First-principles data

When NaTl5Cl6 (C2/m) is calculated with r2SCAN+rVV10, the electron mass 3° off the c-axis is 0.39 m_e, the me* along b is 0.45 m_e and the conduction-band effective mass 3° off the bc-plane normal is 0.49 m_e.
When Ni5Se8 (F-43m) is calculated with r2SCAN, the average net Bader charge per Ni atom is 0.48 e and the average net Bader charge per Se atom is -0.30 e.
When cubic ZrO2(111) with a Ge2Sb2Te5(0001) overlayer is calculated with r2SCAN+rVV10, the work of separation W_sep is 0.311 J m-2, the shortest nearest-neighbor distance across the interface is 3.27 Å and the potential step due to the interface dipole is -0.0970 eV.
We ran r2SCAN on Na3CrNp2S6 (C2/m) and found that its effective valence band density of states (300 K) is 5.7e+19 cm⁻³, its splitting between the top valence band and the next same-spin band is 0.10 eV and its splitting between the highest spin-up and highest spin-down valence states is 2.00 eV.
When MnFe2 (C2/m) is calculated with r2SCAN (remark: metallic, and in good metals electrons carry most of the heat), the PBEsol Wiedemann-Franz electronic thermal conductivity κel at room temperature is 8.6 W/(m·K), the B/G is 1.84, the longitudinal wave velocity is 5.16 km s⁻¹, the transverse speed of sound is 2.89 km s⁻¹, the average sound velocity is 3.22 km s⁻¹, the characteristic Debye temperature Θ is 415 K and the lower limit of lattice thermal conductivity is 1.1 W/(m·K).
We ran Boltzmann equation in PET-MAD, on a structure that the potential relaxed and DFT didn't on Cu2GaAlSe4 (P-4m2) (temperature: 300) and found that its MLIP-BTE fraction of phonon thermal conductivity arising from intermode tunneling at room temperature is 1.93 %, its four-phonon scattering fraction for heat-carrying phonons at room temperature (BTE, MLIP) is 14.3 %, its MLIP-BTE mean free path Λ50 at 50% thermal conductivity accumulation at room temperature is 104.1 nm, its κph(300 K) along a from Boltzmann transport with a machine-learned force field is 7.03 W/(m·K), its κph,b (300 K, MLIP + BTE) is 7.03 W/(m·K) and its lattice thermal conductivity along [001] at room temperature obtained by solving the BTE with MLIP force constants is 5.53 W/(m·K).
When AgNiPtO4 (Imma) is calculated with r2SCAN+U, the average net Bader charge per Ag atom is 0.80 e, the average net Bader charge per Ni atom is 1.39 e, the average net Bader charge per Pt atom is 1.60 e and the average net Bader charge per O atom is -0.95 e.
We ran r2SCAN and r2SCAN+rVV10 on CsBr3 (Pnma) and found that its electronic contribution to the dielectric constant is 3.47, its ε0 − ε∞ is 2.88, its refr. index is 1.86, its birefringence is 0.405, its sub-gap reflectivity R is 0.091 and its electronic polarizability is 16.3 Å³ per formula unit.
When BaNiP (P21/c) is calculated with r2SCAN, the solar-weighted absorptance of an optically thick sample is 55 %, the luminous transmittance of a 10 nm thick film is 44 %, the hyperbolic spectral bandwidth Δ(ħω) is 0.00 eV and the mean ε2 over 800–2500 nm (interband only, no Drude term) is 23.
We ran r2SCAN+rVV10 on Sr5As2P6 (C2/m) (at 600 K) and found that its 50% thermal conductivity accumulation frequency at 100 nm grain size is 52 cm-1 and its 90% thermal conductivity accumulation frequency at 100 nm grain size is 121 cm-1.
When gamma′-Fe3PtN is calculated with r2SCAN, the magnetization M is 1.75 μ_B/atom. Experiment gives it a saturation moment per atom of 1.58 μB (fcc).
We ran HSE06 on Ga3SiCN3 (Pm) and found that its calculated Eg is 3.85 eV.